Calculated properties

LaScZn2 (P4/mmm) by PBEsol -> average DOS within approximately ±0.4 eV of the Fermi level 0.929 states/eV per atom
KSrNb2O6 (Cmmm), C substituting for O (site 1 of 2), 1 in 18 by BEEF-vdW -> average DOS within approximately ±0.4 eV of the Fermi level 0.136 states/eV per atom
Pd3RhAs8 (R-3), In dopant on a Pd site, 1 out of 6 by PBEsol -> average DOS within approximately ±0.4 eV of the Fermi level 0.339 states/eV per atom
Ni2Co5Mn3 (P4/mmm), Ir dopant on a Co site (site 3 of 3), 20% Ir substitution by HSE03 (remark: not the ground state) -> average DOS within approximately ±0.4 eV of the Fermi level 0.414 states/eV per atom, spin polarization P close to the Fermi level -22.08 %
Zn3Mg5 (P63/mcm), neutral interstitial H, 32-atom supercell by LDA -> average DOS within approximately ±0.4 eV of the Fermi level 0.321 states/eV per atom
ScNi4Zn (F-43m) by PBEsol -> average DOS within approximately ±0.4 eV of the Fermi level 0.754 states/eV per atom
InZnAuSc (F-43m) by r2SCAN+SOC -> average DOS within approximately ±0.4 eV of the Fermi level 0.324 states/eV per atom
ZnAu2Pt (P4mm), Hg dopant on a Zn site, 1 out of 8 by r2SCAN+SOC -> average DOS within approximately ±0.4 eV of the Fermi level 0.304 states/eV per atom
B2 RuTi, Ni dopant on a Ti site, 1 out of 16 by WC -> average DOS within approximately ±0.4 eV of the Fermi level 0.452 states/eV per atom, spin polarization P close to the Fermi level -8.35 %, total spin moment per cell 1.234 μ_B, maximum local spin moment 0.591 μ_B
CuNi8 (I4/mmm), neutral antisite Cu on the Ni sublattice (next to 2 Cu and 10 Ni), 27-atom supercell by r2SCAN -> average DOS within approximately ±0.4 eV of the Fermi level 1.135 states/eV per atom, spin polarization P close to the Fermi level -73.72 %, total spin moment per cell 16.46 μ_B, maximum local spin moment 0.782 μ_B
MoN (P31c) by r2SCAN -> average DOS within approximately ±0.4 eV of the Fermi level 0.364 states/eV per atom
HgSnS2 (P4/mmm) by LDA -> average DOS within approximately ±0.4 eV of the Fermi level 0.245 states/eV per atom
Zn2Ag3Sc (P63/mmc), Zr dopant on a Sc site, 1 out of 6 by PBEsol -> average DOS within approximately ±0.4 eV of the Fermi level 0.513 states/eV per atom
GaCoSc2 (Fm-3m), neutral vacant Co site, 32-atom supercell by HSE06 (remark: not the ground state) -> average DOS within approximately ±0.4 eV of the Fermi level 0.370 states/eV per atom, spin polarization P close to the Fermi level 4.54 %, total spin moment per cell 9.058 μ_B, maximum local spin moment 1.901 μ_B
In2PAs (C2/m) by HSE06 -> average DOS within approximately ±0.4 eV of the Fermi level 0.405 states/eV per atom
Hf3Ni2Si4 (C2/m) by AM05 -> average DOS within approximately ±0.4 eV of the Fermi level 0.367 states/eV per atom
1T-HfTe2 (P-3m1), Al substituting for Hf, 1 in 9 by rVV10 -> average DOS within approximately ±0.4 eV of the Fermi level 0.260 states/eV per atom
MgLa2Sn8 (P4/mmm), neutral H interstitial, 33-atom cell by BEEF-vdW -> average DOS within approximately ±0.4 eV of the Fermi level 0.542 states/eV per atom
Ca2PtPd3Al4 (P-4m2) by PBEsol -> average DOS within approximately ±0.4 eV of the Fermi level 0.490 states/eV per atom
Ga4Pt4PdNi3 (Cm) by PBEsol -> average DOS within approximately ±0.4 eV of the Fermi level 0.580 states/eV per atom
NbIr3 (Pm-3m) by BEEF-vdW -> average DOS within approximately ±0.4 eV of the Fermi level 0.451 states/eV per atom
Pd3B (Pnma) by HSE06 -> average DOS within approximately ±0.4 eV of the Fermi level 0.273 states/eV per atom
NiTiC (P-62m) by SOGGA -> average DOS within approximately ±0.4 eV of the Fermi level 0.513 states/eV per atom
W4Si3Ge5 (Imm2) by r2SCAN -> average DOS within approximately ±0.4 eV of the Fermi level 0.172 states/eV per atom